When orthorhombic Ca2Ge3 (space group Cmcm) is calculated with DFT-r2SCAN, the λ_dip (reflectance) is 480 nm and the reflectance at the dip is 37 %.
When trigonal SrAs2O6 (space group P-31m) is calculated with ensemble Monte Carlo (on r2SCAN's valleys corrected by HSE06), the peak electron drift velocity is 1.83 10⁷ cm/s, the E-field to attain 90% of max. electron velocity is 540 kV/cm, the electron drift mobility in the field direction from Monte Carlo simulation is 100 cm²/Vs, the average energy per electron in an electric field of 20 kV/cm is 0.042 eV, the mean electron velocity over the first 50 nm of travel (E = 20 kV/cm) is 0.18 10⁷ cm/s and the electron drift velocity v_d at E = 20 kV/cm is 0.191 10⁷ cm/s.
When cubic LiPtIn2 (space group Fm-3m) is calculated with vdW-DF, the lowest ω_opt(Γ) (< 0 if imaginary) is 90.46 cm⁻¹.
We ran DFT-r2SCAN on Mn2GeSe4 olivine (temperature: 600 K) and found that its a-axis lattice thermal conductivity is 0.69 W/m·K, its lattice thermal conductivity along [010] is 0.91 W/m·K and its c-axis phonon thermal conductivity k_ph is 1.2 W/m·K.
We ran DFT-r2SCAN on Ba3Ag11 (space group Immm) and found that its resistivity–mean free path product along the worst axis is 27.2 ×10⁻¹⁶ Ω m².
We ran DFT-r2SCAN on CoNi2Pt6 (space group Fmmm) and found that its EFG tensor eigenvalue V_zz for Co is -8.05 ×10²¹ V/m², its size of the Co NMR quadrupolar coupling C_Q is 81.7 MHz, its highest pure quadrupole resonance frequency of cobalt is 17.5 MHz, its EFG tensor eigenvalue V_zz for Ni is 3.55 ×10²¹ V/m² and its Ni-site field-gradient asymmetry parameter is 0.03.
When MnRuBr6 (space group C2/m) is calculated with r2SCAN+rVV10, the cell volume per atom is 27.2 Å³/atom.
When orthorhombic BaIn2Pb6 (space group Immm) is calculated with DFT-r2SCAN, the calculated bandgap energy is 0.00 eV.
We ran r2SCAN+rVV10 shifted to the HSE06 gap on rhombohedral NaBa3US6 (space group R-3c) and found that its refractive index extrapolated to infinite wavelength is 2.22, its ε_inf is 4.94, its refractive index at 589 nm is 2.34, its long-wavelength birefringence is 0.028, its Δn at 589 nm is 0.032 and its absorption threshold for vertical transitions at α = 1 μm⁻¹ is 3.20 eV.
When hexagonal Ni6BP2 (space group P-62m) is calculated with DFT-r2SCAN, the rigidity modulus is 95.0 GPa, the elastic modulus is 251 GPa, the Poisson ratio is 0.32, the mass density is 7.86 g cm⁻³, the B is 230 GPa and the universal elastic anisotropy index is 0.47.
We ran DFT-r2SCAN on Ti3Mn2Ag (space group P4/mmm) and found that its Drude plasma energy is 3.5 eV, its root-mean-square Fermi velocity is 0.37 ×10⁶ m/s, its Allen–Dynes logarithmically averaged phonon energy is 19 meV, its Allen–Dynes root-mean-square phonon frequency ω_2 is 24 meV, its λ⟨ω²⟩ is 180 meV² and its λ-weighted median phonon energy is 23 meV.
We ran DFT-r2SCAN on orthorhombic SrCaZnSi3 (space group Fmmm) and found that its CIELAB lightness L* is 62, its colour parameter a* is 2, its b* value is -16 and its CIELAB chroma is 16.
We ran DFT-r2SCAN on tetragonal Sr2VMoO6 (space group P4/mmm) and found that its net magnetic moment μ is 0.05 Bohr magnetons per atom.
We ran DFT-r2SCAN on hexagonal Sc2Ni3Al (space group P63/mmc) and found that its average Bader volume of Sc is 11.0 Å^3, its average Bader volume of Ni is 18.0 Å^3 and its average Bader volume of Al is 9.7 Å^3.
We ran DFT-HSE06 on Te (space group P63mc) and found that its calculated band gap of the monolayer is 1.05 eV.
When cubic Ti4O (space group Pm-3m) is calculated with MACE-MPA-0 (machine-learned potential), the polycrystalline shear modulus in the Voigt-Reuss-Hill approximation is 51.71 GPa, the isotropic Young's modulus in the Voigt–Reuss–Hill (VRH) scheme is 138.3 GPa, the C11 is 179.4 GPa, the C12 is 122.4 GPa, the C44 is 76.94 GPa and the ν_H is 0.337.
We ran DFT-r2SCAN on orthorhombic ScNi4Si3 (space group Amm2) and found that its formation energy is -0.69 eV per atom.
When the kesterite Cu2BeSnSe4 (102) surface (outermost layer a half-occupied layer of Se, subsurface Cu2BeSnSe) is calculated with DFT-r2SCAN, the WF is 5.42 eV.
We ran r2SCAN+rVV10 on C16H12BClN2 (space group P21) and found that its N 2p electron count per atom (filled states) is 3.8, its normalized first moment of the occupied N 2p projected density of states about the VBM is -6.47 eV, its Cl 3p electron count per atom (filled states) is 5.1 and its normalized first moment of the occupied Cl 3p projected density of states about the VBM is -4.90 eV.
We ran r2SCAN+U on triclinic U2I6Br (space group P1) and found that its in-plane effective mass of holes is 19 mₑ, its hole DOS effective mass is 5.3 mₑ, its effective density of states in the valence band at 300 K is 3.1e+20 cm⁻³, its energy separation to the next valence band of the same spin is 0.32 eV and its E_VBM − E_VBM(opposite spin) is 1.05 eV.
When tetragonal TiAgAl5 (space group P4/mmm) is calculated with SevenNet-0 (machine-learned potential), the lowest ω_opt(Γ) (< 0 if imaginary) is 77.53 cm⁻¹.
When orthorhombic ordered RbTa0.5Nb0.5O3 (space group Imm2) is calculated with DFT-PBEsol (remark: doubtful), the m_h* (harmonic average over directions) is 1.598 mₑ.
When cubic K4SrPu3O12 (space group Im-3m) is calculated with DFT-r2SCAN, the magnetic moment at the Pu site is 1.92 Bohr magnetons.
We ran DFT-r2SCAN on rhombohedral CsY2Sc2GeS4 (space group R-3m) and found that its mass density is 4.26 g cm⁻³, its cohesive energy of the solid is 5.18 eV per atom and its density of states at the Fermi energy is 0.217 per eV per atom.